| formula | symmetry | theory | result |
|---|---|---|---|
| Cd$_2$MgSe$_2$Te | P3m1 | PBEsol | unit cell volume 178.2 Å³; number of formula units Z 1 |
| YO(OH) | P21/m | r2SCAN+D4 | unit cell volume (Z = 2) 87.60 Å³ |
| Ba$_2$TmBiO$_6$ | R$\bar{3}$ | PBE | unit cell volume (hexagonal axes, Z = 3) 479.1 Å³ |
| L10 CoPt | P4/mmm | MACE-MPA-0 (machine-learned potential) | unit cell volume (Z = 1) 27.05 Å³ |
| HgZnCrCl$_4$ | I$\bar{4}$ | r2SCAN+U | unit cell volume 349.3 Å³; number of formula units Z 2 |
| CuAlSnS4 | I-4 | HSE06 | unit cell volume (Z = 2) 309.1 Å³ |
| AgInTe$_2$O$_8$ | C2/m | revTPSS | unit cell volume (24 atoms) 394.1 Å³ |
| YSc$_2$N$_3$ | Cmcm | r2SCAN+D3(BJ)-ATM | unit cell volume (Z = 4) 298.8 Å³ |
| Hf$_3$Zn$_2$ | P4/mmm | r2SCAN | unit cell volume 186.5 Å³; number of formula units Z 2; volume per atom 18.65 Å³ |
| Cu2Pd4AuSn | Amm2 | r2SCAN | unit cell volume 241.0 Å³; number of atoms in the cell 16 |
| tripotassium hydrogen diselenate | C2/m | OFR2 | unit cell volume (Z = 2) 423.5 Å³ |
| (NH$_4$)$_3$RbGe$_4$Br$_{12}$ | P1 | r2SCAN+rVV10 | unit cell volume 669.4 Å³; number of atoms in the cell 32 |
| Cu$_2$Al$_2$SeTe$_3$ | Cm | r2SCAN | unit cell volume (32 atoms) 830.6 Å³; volume per atom 25.96 Å³ |
| HfSiC$_2$ | P3m1 | PET-OMat-S (machine-learned potential) | unit cell volume (Z = 3) 159.1 Å³ |
| PtCo$_3$Al$_4$ | P4/mmm | WC | unit cell volume (8 atoms) 97.16 Å³ |
| ZrHf2TiN4 | Cm | PBE | unit cell volume 180.1 Å³; number of formula units Z 2; volume per atom 11.26 Å³ |
| Cd$_5$Se$_3$Te$_2$ | Imm2 | Stillinger-Weber (force field) | unit cell volume 601.6 Å³; number of formula units Z 2 |
| HfTaVC2 | R3m | r2SCAN+D3(BJ)-ATM | unit cell volume (hexagonal axes) 185.9 Å³; number of atoms in the cell 15; volume per atom 12.39 Å³ |
| Ba$_2$ZrSnO$_6$ | P4/mmm | PBEsol | unit cell volume (Z = 1) 143.3 Å³ |
| B5N3P2 | Imm2 | mBEEF | unit cell volume 158.9 Å³; number of formula units Z 2 |
| antifluorite lithium oxide | - | WC | unit cell volume (Z = 4) 100.3 Å³; volume per atom 8.358 Å³ |
| Be$_6$ZnCdO$_8$ | Imm2 | vdW-DF | unit cell volume 302.6 Å³; number of atoms in the cell 32 |
| Zr$_4$MoBeSi$_2$ | I4/mcm | r2SCAN | unit cell volume 562.6 Å³; number of formula units Z 4 |
| C6H12N2PdS4 | P-1 | HSE06+D3 | unit cell volume (Z = 1) 285.9 Å³ |
| MnNb3S6 | P6322 | r2SCAN+rVV10 | unit cell volume (Z = 2) 362.4 Å³; volume per atom 18.12 Å³ |
| trigonal Sn2Zn2TeSSe2 | P3m1 | optPBE-vdW | unit cell volume 237.9 Å³; number of formula units Z 1 |
| Al$_3$As$_2$Sb | P6$_3$mc | PBEsol | unit cell volume 298.2 Å³; number of formula units Z 2 |
| Sr$_2$Au$_3$Al$_5$ | Ibam | r2SCAN | unit cell volume 848.8 Å³; number of formula units Z 4 |
| ordered Mg$_{0.5}$Zn$_{0.5}$Al$_2$ | Cmc2$_1$ | r2SCAN | unit cell volume (24 atoms) 399.1 Å³ |
| α-copper indium diselenide | - | SG4 | unit cell volume (16 atoms) 384.9 Å³ |
| Cu3Au-type La$_3$In | - | PBE | unit cell volume (Z = 1) 131.0 Å³; volume per atom 32.74 Å³ |
| pyrite-type palladium diselenide | - | r2SCAN | unit cell volume 242.6 Å³; number of atoms in the cell 12 |